formula  space group  theory  remark  result
Pm-3m FeRh(100) on I-42d SiO2(001)  -  r2SCAN+rVV10 with HSE06 band edges  this method failed a lab check: a barrier's change between two metals on one substrate  Schottky barrier to the conduction band 2.90 eV; Schottky barrier to the valence band 4.93 eV
PtHf$_{2}$Ge$_{2}$  C2/m  HSE06  -  calculated E$_{gap}$ 0.00 eV
Ba9In4  I4/m  r2SCAN  the magnetic order is undecided  largest atomic magnetic moment 0.08 μ_B; saturation magnetisation μ_0M_s 0.00 T; Fermi-level spin polarization magnitude 11 %
Ce(SO$_{4}$)$_{2}$·4H$_{2}$O  Fddd  r2SCAN+rVV10  -  avg. Bader vol. (Ce) 15.0 Å³; avg. Bader vol. (H) 1.6 Å³; avg. Bader vol. (S) 3.5 Å³; avg. Bader vol. (O) 15.8 Å³
TiCoNiZn  F222  WC  doubtful: the average over energy may be far from the value at the Fermi level itself, and can even change the other way  average DOS within approximately ±0.4 eV of the Fermi level 0.607 states/eV per atom
CoTaB  Pmmn  r2SCAN+rVV10  -  bulk modulus K 290 GPa
MnCuAc$_{2}$O$_{6}$  C2/m  r2SCAN+U  -  atomic volume 12.2 Å3/atom
Al$_{2}$Zr$_{2}$Mg  P4/mbm  r2SCAN  -  unsigned quadrupole coupling constant (QCC) of Zr 34.9 MHz; position of the highest-frequency peak in the zirconium NQR spectrum 10.4 MHz; Al-site V$_{zz}$ 0.26 ×10²¹ V/m²; asymmetry parameter of the electric field gradient at Al 0.62; unsigned quadrupole coupling constant (QCC) of Al 0.924 MHz; position of the highest-frequency peak in the aluminum NQR spectrum 0.260 MHz